1. hexagonal Al3PtU2 (P6_3/mmc, no. 194): DFT-r2SCAN density of states at the Fermi level 0.90 per eV per atom
2. monoclinic AgO3Se (P2_1/m, no. 11): DFT-HSE06 calculated electronic band gap 1.90 eV
3. tetragonal CuIrZn2 (P4/mmm, no. 123): DFT-r2SCAN formation enthalpy -0.23 eV atom⁻¹
4. monoclinic MoTi2V2 (C2/m, no. 12): DFT-r2SCAN logarithmic volume derivative of the magnetic moment 17.4, bulk modulus B 127 GPa
5. tetragonal Co2Ni (I4/mmm, no. 139): DFT-r2SCAN volume per atom 10.7 A^3/atom
6. orthorhombic MnNi5RhTa (Pmmm, no. 47), uniaxially strained by +1.6% along [010]: vdW-DF-C09 electronic density of states near the Fermi level (within about 0.2 eV) 0.801 states/eV per atom, spin polarization ratio near the Fermi energy 4.52 %, largest local spin magnetic moment μ_spin 3.302 Bohr magnetons
7. Mn2PtZn (F-43m): DFT-r2SCAN abs. cross section per particle volume (small sphere in water, 400–700 nm) 16 μm²/μm³, abs. cross section per particle volume (small sphere in water, 700–1350 nm) 8.3 μm²/μm³
8. rhombohedral Mo6S8Tl(10-11) surface (R-3, no. 148), outermost layer S, subsurface Mo: DFT-r2SCAN work function 5.32 eV
9. monoclinic CdO8Sn3Zn (Cm, no. 8), uniaxially strained by +1.5% along [010]: HLE16 mean high-frequency relative permittivity 3.454, n_∞ (orientational average) 1.859
10. α-O6P2Zn, zinc monovacancy (VZn): r2SCAN with HSE06 band edges photoluminescence linewidth at room temperature for recombination of a conduction-band electron with the defect in charge state -1 0.96 eV
11. monoclinic HfO8P2Ra (C2/m, no. 12): DFT-r2SCAN P-site V_zz -2.76 ×10²¹ V/m², P-site field-gradient asymmetry parameter 0.07
12. C10H10Cl6OZr (P-1): r2SCAN+rVV10 electron effective mass m* 16.00 m_0